DFT results

Crystal; Space group; Case; Functional; Computed energy band gap [eV]; observed
Sc2InAlN4; Pm; +1% biaxial strain in the (010) plane; evGW@r²SCAN; 3.1; -
MgTi2C; R-3m; -; DFT-PBEsol; 0.0; -
CuNb3O8; P21/c; on the r2SCAN structure; PBEsol with its own U and V; 1.1; band gap = 1.3 eV (300 K)
Ca2(CN2)I2; C2/m; -; r²SCAN+rVV10; 4.3; -